Simulation summary

V5Ge2B (I4/mcm) was studied in r2SCAN+DMFT at 600 K with a fixed double counting, paramagnetic, where its PM-state E_gap (DMFT) equals 0.0 eV, its mass renormalisation factor within DMFT equals 1.22, its Sommerfeld coefficient γ per formula unit from DMFT equals 13.9 mJ/(mol K²), its largest equal-time local moment along one axis in DMFT equals 1.82 Bohr magnetons and its largest long-time local moment (z component, paramagnetic DMFT) equals 0.17 Bohr magnetons.
AlMnB (#12) was studied in r2SCAN+DMFT at 600 K with a fixed double counting, paramagnetic, where its PM-state E_gap (DMFT) equals 0.0 eV, its mass renormalisation factor within DMFT equals 1.33, its Sommerfeld coefficient γ per formula unit from DMFT equals 1.5 mJ/(mol K²), its largest equal-time local moment along one axis in DMFT equals 1.82 Bohr magnetons and its largest long-time local moment (z component, paramagnetic DMFT) equals 0.14 Bohr magnetons.
Within r2SCAN+DMFT at 600 K with a fixed double counting, paramagnetic, MnMo2B2 (#127) is found to have a PM-state E_gap (DMFT) of 0.0 eV, a largest equal-time local moment along one axis in DMFT of 2.51 Bohr magnetons and a largest long-time local moment (z component, paramagnetic DMFT) of 1.84 Bohr magnetons.
Within PBEsol+DMFT at 600 K with a fixed double counting, paramagnetic, Cu9GeV3Se12 (#35) (double counting: fixed, bands: pbesol, kelvin: 600) is found to have a PM-state E_gap (DMFT) of 0.0 eV, a mass renormalisation factor within DMFT of 2.01, a Sommerfeld coefficient γ per formula unit from DMFT of 77.3 mJ/(mol K²), a largest long-time local moment (z component, paramagnetic DMFT) of 1.47 Bohr magnetons and a largest equal-time local moment along one axis in DMFT of 2.21 Bohr magnetons.
Within r2SCAN+DMFT at 600 K with a fixed double counting, paramagnetic, GaNiLa (#62) (double counting: fixed, bands: r2scan, kelvin: 600) is found to have a PM-state E_gap (DMFT) of 0.0 eV, a mass renormalisation factor within DMFT of 1.13, a Sommerfeld coefficient γ per formula unit from DMFT of 5.1 mJ/(mol K²), a largest long-time local moment (z component, paramagnetic DMFT) of 0.07 Bohr magnetons and a largest equal-time local moment along one axis in DMFT of 1.01 Bohr magnetons.
Ga3Mn5 (#65) was studied in r2SCAN+DMFT at 600 K with a fixed double counting, paramagnetic, where its PM-state E_gap (DMFT) equals 0.0 eV, its largest equal-time local moment along one axis in DMFT equals 3.28 Bohr magnetons and its largest long-time local moment (z component, paramagnetic DMFT) equals 3.00 Bohr magnetons.
Ta4Fe4Si7 (I4/mmm) was studied in r2SCAN+DMFT at 600 K with a fixed double counting, paramagnetic, where its PM-state E_gap (DMFT) equals 0.0 eV, its mass renormalisation factor within DMFT equals 1.35, its Sommerfeld coefficient γ per formula unit from DMFT equals 36.1 mJ/(mol K²), its instantaneous local moment from dynamical mean-field theory equals 1.648 Bohr magnetons and its DMFT persistent local moment equals 0.36 Bohr magnetons.
Co2YB6 (#71) was studied in r2SCAN+DMFT at 600 K with a fixed double counting, paramagnetic, where its PM-state E_gap (DMFT) equals 0.0 eV, its mass renormalisation factor within DMFT equals 1.18, its Sommerfeld coefficient γ per formula unit from DMFT equals 6.1 mJ/(mol K²), its largest equal-time local moment along one axis in DMFT equals 1.39 Bohr magnetons and its largest long-time local moment (z component, paramagnetic DMFT) equals 0.10 Bohr magnetons.
Within PBEsol+DMFT at 600 K with a fixed double counting, paramagnetic, RhMo5Nb6 (#71) is found to have a PM-state E_gap (DMFT) of 0.0 eV, a mass renormalisation factor within DMFT of 1.10, a Sommerfeld coefficient γ per formula unit from DMFT of 17.4 mJ/(mol K²), a largest equal-time local moment along one axis in DMFT of 1.74 Bohr magnetons and a largest long-time local moment (z component, paramagnetic DMFT) of 0.10 Bohr magnetons.
Nb5Ti3S12 (#150) (double counting: fixed, bands: pbesol, kelvin: 600) was studied in PBEsol+DMFT at 600 K with a fixed double counting, paramagnetic, where its PM-state E_gap (DMFT) equals 0.0 eV, its mass renormalisation factor within DMFT equals 2.41, its Sommerfeld coefficient γ per formula unit from DMFT equals 136.1 mJ/(mol K²), its largest long-time local moment (z component, paramagnetic DMFT) equals 0.79 Bohr magnetons and its largest equal-time local moment along one axis in DMFT equals 1.67 Bohr magnetons.
CoFe5Li6As6 (#21) (double counting: fixed, bands: r2scan, kelvin: 600) was studied in r2SCAN+DMFT at 600 K with a fixed double counting, paramagnetic, where its PM-state E_gap (DMFT) equals 0.0 eV, its largest long-time local moment (z component, paramagnetic DMFT) equals 1.00 Bohr magnetons and its largest equal-time local moment along one axis in DMFT equals 2.09 Bohr magnetons.